crystal; space group; method; rms displacement along one axis at 298 K (Ag) [Å]; rms displacement along one axis at 298 K (Sr) [Å]; rms displacement along one axis at 298 K (Te) [Å]; rms displacement along one axis at 298 K (F) [Å]
SrAgTeF; P4/nmm, #129; DFT (r2SCAN); 0.151; 0.106; 0.107; 0.112